Calculated properties

Task: estimate the a learned potential, harmonic, at constant volume, on a structure that the potential relaxed and DFT didn't result for aluminum vanadate (AlVO4) (P3₁21) (element: V).
Answer: lattice specific heat Cv at 298 K (harmonic phonons, ML potential) 100.8 J/(mol K)

Task: estimate the PET-MAD, harmonic, at constant volume, on a structure that the potential relaxed and DFT didn't result for SnLa₂O₅ (C2/m).
Answer: lattice specific heat Cv at 298 K (harmonic phonons, ML potential) 164.8 J/(mol K)

Task: estimate the a learned potential, harmonic, at constant volume, without any electrons' part, on a structure that the potential relaxed and DFT didn't result for calcium sulfate (CaSO4) (P6₂22).
Answer: lattice specific heat Cv at 298 K (harmonic phonons, ML potential) 97.2 J/(mol K)
Measurements on it find a heat capacity of 99.6 J/(mol K) (soluble β, 298.15 K).

Task: estimate the PET-OMat, harmonic, at constant volume, on a structure that the potential relaxed and DFT didn't result for WNiRu (P-6m2).
Answer: lattice specific heat Cv at 298 K (harmonic phonons, ML potential) 70.5 J/(mol K)

Q: What does PET-MAD, harmonic, at constant volume, on a structure that the potential relaxed and DFT didn't give for PtIn2GeS5 (P-1)?
A: The lattice specific heat Cv at 298 K (harmonic phonons, ML potential) is 204.3 J/(mol K).

Q: What does PET-MAD, harmonic, at constant volume, on a structure that the potential relaxed and DFT didn't give for Mg₄Y₂C₃Se (P3̄m1) (at: M)?
A: The lattice specific heat Cv at 298 K (harmonic phonons, ML potential) is 206 J/(mol K).

Task: estimate the a learned potential, harmonic, at constant volume, without any electrons' part, on a structure that the potential relaxed and DFT didn't result for Y₃Si₆N₁₁ (P4bm).
Answer: lattice specific heat Cv at 298 K (harmonic phonons, ML potential) 302 J/(mol K)

Q: What does PET-MAD, harmonic, at constant volume, on a structure that the potential relaxed and DFT didn't give for NbCa₃O₅ (P2₁/c)?
A: The lattice specific heat Cv at 298 K (harmonic phonons, ML potential) is 181.8 J/(mol K).

Q: What does a learned potential, harmonic, at constant volume, without any electrons' part, on a structure that the potential relaxed and DFT didn't give for CaHf3N4 (Cmmm)?
A: The lattice specific heat Cv at 298 K (harmonic phonons, ML potential) is 155.2 J/(mol K).

Task: estimate the PET-MAD, harmonic, at constant volume, on a structure that the potential relaxed and DFT didn't result for Hg₂Cu₂SiSe₅ (P4̄).
Answer: lattice specific heat Cv at 298 K (harmonic phonons, ML potential) 236 J/(mol K)

Task: estimate the PET-MAD, harmonic, at constant volume, on a structure that the potential relaxed and DFT didn't result for Zr2Zn2Sn (Cmmm).
Answer: lattice specific heat Cv at 298 K (harmonic phonons, ML potential) 119.0 J/(mol K)

Q: What does PET-OMat, harmonic, at constant volume, on a structure that the potential relaxed and DFT didn't give for Zr6AlGe (Cm)?
A: The lattice specific heat Cv at 298 K (harmonic phonons, ML potential) is 189.6 J/(mol K).

Task: estimate the a learned potential, harmonic, at constant volume, on a structure that the potential relaxed and DFT didn't result for Zr6SiTe2 (Pnma) (element: Te).
Answer: lattice specific heat Cv at 298 K (harmonic phonons, ML potential) 210.6 J/(mol K)

Task: estimate the a learned potential, harmonic, at constant volume, without any electrons' part, on a structure that the potential relaxed and DFT didn't result for ScNb(PO4)2(SO4) (Cc).
Answer: lattice specific heat Cv at 298 K (harmonic phonons, ML potential) 269 J/(mol K)

Q: What does a learned potential, harmonic, at constant volume, without any electrons' part, on a structure that the potential relaxed and DFT didn't give for beta-dimolybdenum nitride (Mo2N)?
A: The lattice specific heat Cv at 298 K (harmonic phonons, ML potential) is 60.3 J/(mol K).
Experiment gives Mo2N (Fe4N type, Pm-3m) a heat capacity of 60.3 J/(mol K).

Q: What does a learned potential, harmonic, at constant volume, on a structure that the potential relaxed and DFT didn't give for ilmenite-type magnesium metagermanate (MgGeO3) (R3̄)?
A: The lattice specific heat Cv at 298 K (harmonic phonons, ML potential) is 86.0 J/(mol K).

Q: What does PET-OMat, harmonic, at constant volume, on a structure that the potential relaxed and DFT didn't give for TiGd₃O₆ (R3̄)?
A: The lattice specific heat Cv at 298 K (harmonic phonons, ML potential) is 211 J/(mol K).

Task: estimate the PET-MAD, harmonic, at constant volume, on a structure that the potential relaxed and DFT didn't result for Ir₂Ba₂S₅ (Pca2₁).
Answer: lattice specific heat Cv at 298 K (harmonic phonons, ML potential) 202.5 J/(mol K)

Q: What does a learned potential, harmonic, at constant volume, without any electrons' part, on a structure that the potential relaxed and DFT didn't give for Bi₅Rh₄Ni (P6₃/mmc)?
A: The lattice specific heat Cv at 298 K (harmonic phonons, ML potential) is 242 J/(mol K).

Q: What does a learned potential, harmonic, at constant volume, without any electrons' part, on a structure that the potential relaxed and DFT didn't give for IrGaBaKO₆ (F4̄3m)?
A: The lattice specific heat Cv at 298 K (harmonic phonons, ML potential) is 202 J/(mol K).

Task: estimate the PET-MAD, harmonic, at constant volume, on a structure that the potential relaxed and DFT didn't result for Al₂Ba₂Te₅ (Pbca).
Answer: lattice specific heat Cv at 298 K (harmonic phonons, ML potential) 214.2 J/(mol K)

Task: estimate the PET-MAD, harmonic, at constant volume, on a structure that the potential relaxed and DFT didn't result for BaMgSn2Se6 (I4/mcm).
Answer: lattice specific heat Cv at 298 K (harmonic phonons, ML potential) 237 J/(mol K)

Task: estimate the a learned potential, harmonic, at constant volume, without any electrons' part, on a structure that the potential relaxed and DFT didn't result for Nb₂Sn₂O₇ (C2/m).
Answer: lattice specific heat Cv at 298 K (harmonic phonons, ML potential) 218 J/(mol K)

Task: estimate the PET-MAD, harmonic, at constant volume, on a structure that the potential relaxed and DFT didn't result for LaYMgO4 (Pnma).
Answer: lattice specific heat Cv at 298 K (harmonic phonons, ML potential) 142.8 J/(mol K)